Crystal; Symmetry; Functional; Unit cell volume [Å³]; Number of atoms in the cell
As1 Rb1 Sr1; P4/nmm; DFT (r2SCAN); 238.0; 6